* Pca21 HfO2(110) on Fm-3m Pd(111): r2SCAN+rVV10 (remark: this method missed its lab check) film ε∞,zz (z along the surface normal) 4.78
* film of cubic ZrO2(110) on Cu(110): r2SCAN+rVV10 (remark: this method missed its lab check) film ε∞,zz (z along the surface normal) 5.33
* P-3m1 Mg(OH)2(0001) on Fm-3m Pd(111): r2SCAN+rVV10 (remark: this method missed its lab check) film ε∞,zz (z along the surface normal) 2.56
* P63/mmc BN(0001) on Im-3m Fe(110): r2SCAN+rVV10 (remark: this method missed its lab check) film ε∞,zz (z along the surface normal) 2.73